ZnLi2K3F8 (#12) / DFT (r2SCAN) / Vzz(Li) 0.099 ×10²¹ V/m² / η of the EFG at Li 0.38 / absolute value of the nuclear quadrupole coupling constant of lithium 0.096 MHz / highest Li NQR frequency 0.049 MHz / Vzz(Zn) 2.09 ×10²¹ V/m² / η of the EFG at Zn 0.83
Rh2PdMnS8 (#10) / DFT (r2SCAN) / volume per atom 17.1 Å^3/atom